According to r2SCAN with HSE06 band edges, YC2/3C-SiC(100) (remark: this method failed its lab check) has an n-type SBH of 0.55 eV and a p-type SBH of 1.67 eV.
According to r2SCAN+rVV10 with HSE06 band edges, ZnTiO3(10−14) covered by Cu(001) has an n-type SBH of 1.63 eV.
At the r2SCAN+rVV10 with HSE06 band edges level, the Pt3Sn(111)–ML InSe interface (remark: this method failed a lab check: a barrier's change between two contacts, against spectra) shows an n-type SBH of 0.655 eV and a p-type SBH of 1.76 eV.
At the r2SCAN+rVV10 with HSE06 band edges level, tetragonal InGaSb2(112) [zincblende (110)] covered by rhombohedral Y2C(0001) (remark: this method failed a lab check: a barrier's change between two metals on one substrate) shows an n-type SBH of -0.0433 eV and a p-type SBH of 0.156 eV.